| Compound | Symmetry | Case | Theory | Remark | Result |
|---|---|---|---|---|---|
| KTlFeBr5 | C2/c | - | r2SCAN+U+rVV10 | - | electron DOS effective mass 13 m0; conduction band effective density of states Nc at 300 K 1.2e+21 cm^-3; gap to the next-higher conduction band in the same spin channel 0.00 eV; hole eff. mass 4.5 m0; hole density-of-states effective mass 4.7 m0; Nv at 300 K 2.6e+20 cm^-3 |
| Co2Si on F-terminated diamond(001) | - | - | r2SCAN | - | interface energy per unit area -2.15 J/m² |
| C14H24F4N4Ti | P-1 | - | r2SCAN+rVV10 | - | C 2p orbital occupancy per atom 2.9; C 2p-band center vs. VBM (occupied states) -5.00 eV; F 2p orbital occupancy per atom 5.6; F 2p-band center vs. VBM (occupied states) -3.85 eV |
| BaAgSn | P213 | (001) surface plane, t_film = 7.3 Å | HISS | - | surface ionization potential (IP) 2.6 eV |
| CaCuP | P63/mmc | La dopant on a Ca site, at the allowed chemical potentials that minimize its formation energy | r2SCAN with HSE06 band edges | - | formation energy ΔEf with the Fermi level at the center of the bandgap 0.78 eV |
| amorphous Hf50Ti33W17 oxide | - | - | r2SCAN+rVV10 | a learned potential made the glass; this method failed its lab check; its conductivities tend to be low | Allen-Feldman thermal conductivity at 100 K 0.351 W/m-K; Allen-Feldman thermal conductivity at 150 K 0.489 W/m-K; Allen-Feldman thermal conductivity at 200 K 0.596 W/m-K; Allen-Feldman thermal conductivity at 250 K 0.676 W/m-K; Allen-Feldman thermal conductivity at 400 K 0.814 W/m-K; Allen-Feldman thermal conductivity at 500 K 0.859 W/m-K |
| ZrRuIrGa | F-43m | (100) surface plane, RuIr termination above ZrGa and, on the other side, ZrGa termination above RuIr | r2SCAN | - | averaged surface energy E_surf 2.70 J/m²; tensile surface stress averaged over both faces and all in-plane directions 3.7 N/m |
| Na2CaSnTe4 | P2/m | - | r2SCAN+rVV10 | - | density of states at the Fermi energy including spin-orbit interaction 0.27 per eV per atom |
| cubic BaZrO3(100) on top of delafossite CuCrO2(1-102) | - | - | r2SCAN+rVV10 | - | work of separation 1.88 J/m²; shortest nearest-neighbour distance across the interface 2.05 angstrom; interfacial dipole -1.11 eV |
| rubidium tungstate (Rb2WO4) | C2/m | - | r2SCAN | - | elastic modulus c11 53.9 GPa; elastic modulus c12 20.7 GPa; elastic modulus c13 17.9 GPa; elastic modulus c22 44.4 GPa; elastic modulus c23 12.9 GPa; elastic modulus c33 64.5 GPa |
| CaMoF5 | C2/c | - | r2SCAN+U | - | B/G ratio 2.75; vl 5.65 km s⁻¹; vt 2.80 km s⁻¹; Debye sound velocity vD 3.14 km s⁻¹; ΘD 372 K; minimum lattice thermal conductivity 0.99 W/m-K |
| ScLaPt2Al2 | P-3m1 | P = 8 GPa | HSE06 | - | lowest zone-center optical phonon frequency (negative if imaginary) 80.04 1/cm |
| Sr3GeO5 | P4/ncc | Ni dopant on a Ge site, at the allowed chemical potentials that minimize its formation energy | r2SCAN with HSE06 band edges | further charges may be stable | defect formation energy ΔHD,q (q = 0, EF = EV) 0.96 eV; defect formation energy ΔHD,q (q = -1, EF = EV) 2.09 eV; defect formation energy ΔHD,q (q = -2, EF = EV) 5.13 eV; defect formation energy ΔHD,q (q = -3, EF = EV) 9.74 eV; defect formation energy ΔHD,q (q = -4, EF = EV) 15.17 eV |
| half-Heusler YNiBi | - | -2% biaxial strain parallel to (001) | PET-OMat-S+D3(BJ) (machine-learned potential) | without LO-TO splitting | top zone-centre optical mode 200 1/cm |
| Ra2CdO3 | Imm2 | (010) surface plane, atoms: as cut | r2SCAN+rVV10 | - | semilocal ionisation potential IP = E_vac − EV 3.11 eV; surface semilocal EA 2.00 eV |
| C15H14FNO2 | C2 | - | HSE06 | - | calculated Eg 3.5 eV |
| Ca2Pd5InAl2 | P4/mbm | - | r2SCAN | - | bandwidth of hyperbolic dispersion 0.00 eV; interband ε2 averaged over 800–2500 nm 46 |
| AgCu3Co4O12 | Im-3 | - | r2SCAN+U | - | average Bader charge of Ag 0.98 e; average Bader charge of Cu 1.32 e; average Bader charge of Co 1.60 e; average Bader charge of O -0.95 e |
| SrRuTeO6 | P312 | - | r2SCAN | - | heat of formation -1.7 eV atom⁻¹ |
| BaCuScSeS2 | Cmcm | - | r2SCAN | - | bulk modulus B0 58 GPa |
| In6WO12 | R-3 | (11-20) surface, ending in In over O, O, In and O, from the bulk band edges | r2SCAN | - | E_vac − E_CBM 3.4 eV |
| CaAg4Ge2 | Cmmm | - | r2SCAN | - | magnitude of the Ge quadrupole coupling constant 28.1 MHz; position of the highest-frequency peak in the germanium NQR spectrum 4.68 MHz |
| Hf4Fe3Rh | P4/mmm | - | PBEsol | - | elastic constant C33 280.8 GPa; elastic constant C44 63.58 GPa; highest spin magnetic moment among all atomic sites 0.552 Bohr magnetons; VRH Poisson's ratio 0.337; longitudinal sound velocity vl (polycrystalline) 4.560 km s⁻¹; aggregate shear-wave velocity VS 2.263 km s⁻¹ |
| VCu2Zn3 | P4/mmm | - | r2SCAN | metallic, and in good metals electrons carry most of the heat | κel at 300 K from the Wiedemann–Franz relation 66 W/m-K; B/G ratio 2.10; vl 5.12 km s⁻¹; vt 2.77 km s⁻¹; Debye sound velocity vD 3.09 km s⁻¹; ΘD 392 K; minimum lattice thermal conductivity 1.1 W/m-K |
| CaSi2O5 | P-1 | interstitial Si | r2SCAN with HSE06 band edges | - | charge-state transition level (+1/0) referenced to the VBM 4.33 eV; charge-state transition level (+1/0) under the CBM 2.61 eV; charge-state transition level (0/-1) referenced to the VBM 5.24 eV; charge-state transition level (0/-1) under the CBM 1.70 eV; charge-state transition level (-1/-2) referenced to the VBM 5.85 eV; charge-state transition level (-1/-2) under the CBM 1.09 eV |
| Ba2Mn2TiSi2O9(PO4) | P-1 | - | r2SCAN+U | - | G 39.9 GPa; modulus of elasticity 103 GPa; Poisson's ratio ν 0.29; density 4.33 g/cc; incompressibility K 70.7 GPa; elastic anisotropy index Aᵁ 1.5 |
| MgCdSn2As4 | I-4 | Cd vacancy | r2SCAN+rVV10 with HSE06 band edges | further charges may be stable | charge-state transition level (0/-2) referenced to the VBM 0.29 eV; charge-state transition level (0/-2) under the CBM 0.55 eV |
| KCeSiS4 | P21/m | - | r2SCAN+rVV10 | - | cerium site moment 0.99 Bohr magnetons |
| B1 titanium monocarbide | - | - | r2SCAN | - | Ti-projected ⟨ωph⟩ 309 1/cm; C-projected ⟨ωph⟩ 591 1/cm |
| SmCr2B6 | Immm | - | r2SCAN | - | G 188 GPa; modulus of elasticity 432 GPa; Poisson's ratio ν 0.15; density 6.28 g/cc; incompressibility K 203 GPa; elastic anisotropy index Aᵁ 0.19 |
| a-AlN | - | Ta dopant on an Al site, arithmetic mean over sites | HSE06 | this method missed its lab check in oxides; a learned potential made the glass; only 3 of 6 sites gave a value; often inside a band | vertical (Franck–Condon) 0 → -1 transition level above the VBM 3.90 eV; vertical charge transition level below the CBM, charge 0 to -1 -0.40 eV |
| Y2ScSbO7 | Imma | - | r2SCAN | - | average Bader charge of Y 2.28 e; average Bader charge of Sc 2.13 e; average Bader charge of Sb 3.09 e; average Bader charge of O -1.40 e |